Computed values

* Sr2MnPt7P3 (space group I-4m2): DFT-r2SCAN plasma energy 2.59 eV, v_F,rms 3.67 ×10⁵ m/s, bulk resistivity × electron mean free path 30.7 ×10⁻¹⁶ Ω m², ω_p,min 1.12 eV, plasma frequency along the direction where it is highest 3.07 eV, electrical resistivity times electron mean free path (ρ·λ) for transport along the best axis 22.0 ×10⁻¹⁶ Ω m²
* TaSnSb (space group Fddd): DFT-r2SCAN plasma energy 2.92 eV, v_F,rms 4.20 ×10⁵ m/s, bulk resistivity × electron mean free path 26.1 ×10⁻¹⁶ Ω m², ω_p,min 2.48 eV, plasma frequency along the direction where it is highest 3.34 eV, electrical resistivity times electron mean free path (ρ·λ) for transport along the best axis 20.6 ×10⁻¹⁶ Ω m²
* BaMg2Ag4Zn (space group R-3m): DFT-r2SCAN plasma energy 5.12 eV, v_F,rms 7.18 ×10⁵ m/s, bulk resistivity × electron mean free path 14.8 ×10⁻¹⁶ Ω m², ω_p,min 3.70 eV, plasma frequency along the direction where it is highest 5.69 eV, electrical resistivity times electron mean free path (ρ·λ) for transport along the best axis 12.3 ×10⁻¹⁶ Ω m²
* Li3Tl2 (space group R-3m): DFT-r2SCAN plasma energy 5.51 eV, v_F,rms 10.0 ×10⁵ m/s, bulk resistivity × electron mean free path 16.6 ×10⁻¹⁶ Ω m², ω_p,min 4.49 eV, plasma frequency along the direction where it is highest 5.95 eV, electrical resistivity times electron mean free path (ρ·λ) for transport along the best axis 14.5 ×10⁻¹⁶ Ω m²
* LaYC3 (space group I213): DFT-r2SCAN plasma energy 1.28 eV, v_F,rms 1.85 ×10⁵ m/s, bulk resistivity × electron mean free path 61.7 ×10⁻¹⁶ Ω m²
* Ca3La2Pt4 (space group P2_1/c): DFT-r2SCAN plasma energy 2.01 eV, v_F,rms 3.36 ×10⁵ m/s, bulk resistivity × electron mean free path 43.9 ×10⁻¹⁶ Ω m², ω_p,min 1.82 eV, plasma frequency along the direction where it is highest 2.25 eV, electrical resistivity times electron mean free path (ρ·λ) for transport along the best axis 35.6 ×10⁻¹⁶ Ω m²
* CaInSnBi (space group Pmmm): r²SCAN+rVV10 plasma energy 6.99 eV, v_F,rms 10.7 ×10⁵ m/s, bulk resistivity × electron mean free path 11.5 ×10⁻¹⁶ Ω m², ω_p,min 5.93 eV, plasma frequency along the direction where it is highest 7.69 eV, electrical resistivity times electron mean free path (ρ·λ) for transport along the best axis 10.2 ×10⁻¹⁶ Ω m²
* Sc2MnNi9 (space group P4/mmm): DFT-r2SCAN plasma energy 3.87 eV, v_F,rms 3.45 ×10⁵ m/s, bulk resistivity × electron mean free path 13.8 ×10⁻¹⁶ Ω m², ω_p,min 3.02 eV, plasma frequency along the direction where it is highest 4.23 eV, electrical resistivity times electron mean free path (ρ·λ) for transport along the best axis 11.9 ×10⁻¹⁶ Ω m²
* ZrV2Al4 (space group I4/mmm): DFT-r2SCAN plasma energy 1.95 eV, v_F,rms 3.14 ×10⁵ m/s, bulk resistivity × electron mean free path 43.2 ×10⁻¹⁶ Ω m², ω_p,min 1.51 eV, plasma frequency along the direction where it is highest 2.14 eV, electrical resistivity times electron mean free path (ρ·λ) for transport along the best axis 35.4 ×10⁻¹⁶ Ω m²
* BiSc4Te2Se (space group P2/m): DFT-r2SCAN plasma energy 3.04 eV, v_F,rms 3.88 ×10⁵ m/s, bulk resistivity × electron mean free path 22.0 ×10⁻¹⁶ Ω m², ω_p,min 2.58 eV, plasma frequency along the direction where it is highest 3.39 eV, electrical resistivity times electron mean free path (ρ·λ) for transport along the best axis 18.0 ×10⁻¹⁶ Ω m²
* BaIn2Sn8 (space group C2/m): DFT-r2SCAN plasma energy 4.73 eV, v_F,rms 7.88 ×10⁵ m/s, bulk resistivity × electron mean free path 18.5 ×10⁻¹⁶ Ω m², ω_p,min 3.17 eV, plasma frequency along the direction where it is highest 5.90 eV, electrical resistivity times electron mean free path (ρ·λ) for transport along the best axis 12.1 ×10⁻¹⁶ Ω m²
* hexagonal Bi2Ge2Te5 (space group P-3m1): r²SCAN+rVV10 plasma energy 0.67 eV, v_F,rms 3.10 ×10⁵ m/s, bulk resistivity × electron mean free path 363 ×10⁻¹⁶ Ω m², ω_p,min 0.54 eV, plasma frequency along the direction where it is highest 0.73 eV, electrical resistivity times electron mean free path (ρ·λ) for transport along the best axis 318 ×10⁻¹⁶ Ω m²